DFT results

We ran r2SCAN+rVV10 on PdCd3 (Pm-3m) and found that its unit cell volume is 72.77 Å³ and its number of formula units Z is 1.

We ran r2SCAN meta-GGA on BaAc₃ (I4/mmm) and found that its unit cell volume (8 atoms) is 387.9 Å³.

We ran DFT-LDA on InGaAsSb (R3m) and found that its conventional cell volume (hexagonal axes) is 329.2 Å³ and its number of atoms in the cell is 12.

We ran r2SCAN meta-GGA on Cd3MgSe4 (R3m) and found that its volume of the unit cell (hexagonal axes) is 677.2 Å³ and its number of atoms in the cell is 24.

When LaRuNi (Imma) is calculated with PET-OMat-S (machine-learned potential), the cell volume is 213.3 Å³ and the number of formula units Z is 4.

When MnFeNi (P3m1) is calculated with MEAM (force field), the unit cell volume (3 atoms) is 35.24 Å³.

When Fr₂MnI₆ (Fm3̄m) is calculated with r2SCAN+U+rVV10, the unit cell volume is 1484 Å³ and the number of atoms in the cell is 36.

We ran r2SCAN+SOC on AuIn (Pnma) and found that its cell volume is 168.5 Å³ and its number of atoms in the cell is 8.

When Co₅Ni (P6̄2m) is calculated with r2SCAN meta-GGA, the unit-cell volume (Z = 1) is 63.60 Å³ and the volume per atom is 10.60 Å³.

When ScIrSe₃ (Pnma) is calculated with r2SCAN meta-GGA, the unit cell volume is 402.8 Å³ and the number of formula units Z is 4.

We ran MS2 on ScRhAl5 (P4/mmm) and found that its unit cell volume (7 atoms) is 117.7 Å³.

We ran r2SCAN meta-GGA on LuAP (R3c) and found that its volume of the conventional unit cell (hexagonal axes) is 300.1 Å³, its number of formula units Z is 6 and its volume per atom is 10.00 Å³.